Computed values

Calculations on Ba2Zn2Si3 [Cmcm] with r2SCAN yield a colour CIELAB (L*) of 78, a colour CIELAB (a*) of -5, a colour CIELAB (b*) of 0.00 and a colour CIELAB (C*) of 5.

Calculations on VGe2 [I4/mmm] with r2SCAN yield a colour CIELAB (L*) of 79, a colour CIELAB (a*) of -3, a colour CIELAB (b*) of 1 and a colour CIELAB (C*) of 4.

With r2SCAN, we obtain for tetragonal MgIn2Sn [P4/mmm] a colour CIELAB (L*) of 94, a colour CIELAB (a*) of -1, a colour CIELAB (b*) of 1 and a colour CIELAB (C*) of 2.

Calculations on TmIr [Pm-3m] with r2SCAN yield a colour CIELAB (L*) of 83, a colour CIELAB (a*) of -4, a colour CIELAB (b*) of 36 and a colour CIELAB (C*) of 36.

With r2SCAN, we obtain for trigonal LaHf2N3 [P-3m1] a colour CIELAB (L*) of 79, a colour CIELAB (a*) of 1, a colour CIELAB (b*) of 65 and a colour CIELAB (C*) of 65.

Calculations on ZrRhAu2 [I-4m2] with r2SCAN yield a colour CIELAB (L*) of 80, a colour CIELAB (a*) of -5, a colour CIELAB (b*) of 3 and a colour CIELAB (C*) of 6.

Calculations on monoclinic V6O13 [C2/m] with r²SCAN+U yield a colour CIELAB (L*) of 52, a colour CIELAB (a*) of 9, a colour CIELAB (b*) of -2 and a colour CIELAB (C*) of 9.

Calculations on orthorhombic W2Cr [Cmcm] with r2SCAN yield a colour CIELAB (L*) of 80, a colour CIELAB (a*) of 0.00, a colour CIELAB (b*) of 0.00 and a colour CIELAB (C*) of 0.00.

With r2SCAN, we obtain for cubic HfRhCuGa [F-43m] a colour CIELAB (L*) of 67, a colour CIELAB (a*) of 10, a colour CIELAB (b*) of -10 and a colour CIELAB (C*) of 14.

Calculations on cubic MgHfCoNi [F-43m] with r2SCAN yield a colour CIELAB (L*) of 77, a colour CIELAB (a*) of -1, a colour CIELAB (b*) of 10 and a colour CIELAB (C*) of 10.

With r2SCAN, we obtain for hexagonal Zr6IrGe2 [P-62m] a colour CIELAB (L*) of 78, a colour CIELAB (a*) of -2, a colour CIELAB (b*) of 2 and a colour CIELAB (C*) of 3.

Calculations on orthorhombic Y7Pt2S2 [Imm2] with r2SCAN yield a colour CIELAB (L*) of 72, a colour CIELAB (a*) of -1, a colour CIELAB (b*) of 11 and a colour CIELAB (C*) of 11.

With r2SCAN, we obtain for orthorhombic Ca2Ir2Al [Immm] a colour CIELAB (L*) of 74, a colour CIELAB (a*) of 0.00, a colour CIELAB (b*) of 7 and a colour CIELAB (C*) of 7.

With r2SCAN, we obtain for NdAuAs2 [Pnma] a colour CIELAB (L*) of 76, a colour CIELAB (a*) of -2, a colour CIELAB (b*) of 1 and a colour CIELAB (C*) of 2.

Calculations on rhombohedral ScHCl [R-3m] with r²SCAN+rVV10 yield a colour CIELAB (L*) of 63, a colour CIELAB (a*) of 9, a colour CIELAB (b*) of -12 and a colour CIELAB (C*) of 15.

Calculations on tetragonal La2ScAgO [P4/mmm] with r2SCAN yield a colour CIELAB (L*) of 82, a colour CIELAB (a*) of -4, a colour CIELAB (b*) of 14 and a colour CIELAB (C*) of 14.

With r2SCAN, we obtain for trigonal Zn2PbAs2 [P-3m1] a colour CIELAB (L*) of 81, a colour CIELAB (a*) of 0.00, a colour CIELAB (b*) of -7 and a colour CIELAB (C*) of 7.

With r²SCAN+rVV10, we obtain for orthorhombic La4GaSbN [Cmcm] a colour CIELAB (L*) of 70, a colour CIELAB (a*) of 0.00, a colour CIELAB (b*) of 4 and a colour CIELAB (C*) of 4.

With r2SCAN, we obtain for orthorhombic Y5Ag2Ga2 [Cmce] a colour CIELAB (L*) of 77, a colour CIELAB (a*) of 0.00, a colour CIELAB (b*) of 7 and a colour CIELAB (C*) of 7.

Calculations on Th4Si2AsSe [I4/mmm] with r²SCAN+rVV10 yield a colour CIELAB (L*) of 68, a colour CIELAB (a*) of 3, a colour CIELAB (b*) of -2 and a colour CIELAB (C*) of 3.

Calculations on hexagonal Pd2TiIn [P6_3/mmc] with r2SCAN yield a colour CIELAB (L*) of 76, a colour CIELAB (a*) of 2, a colour CIELAB (b*) of 3 and a colour CIELAB (C*) of 4.

With r2SCAN, we obtain for hexagonal NiCu3 [P6_3/mmc] a colour CIELAB (L*) of 83, a colour CIELAB (a*) of 0.00, a colour CIELAB (b*) of 2 and a colour CIELAB (C*) of 2.

With r2SCAN, we obtain for orthorhombic Cu5Si [Cmmm] a colour CIELAB (L*) of 81, a colour CIELAB (a*) of 6, a colour CIELAB (b*) of 11 and a colour CIELAB (C*) of 12.

With r2SCAN, we obtain for Fe3Rh4Ga [P4/mmm] a colour CIELAB (L*) of 79, a colour CIELAB (a*) of 1, a colour CIELAB (b*) of -2 and a colour CIELAB (C*) of 2.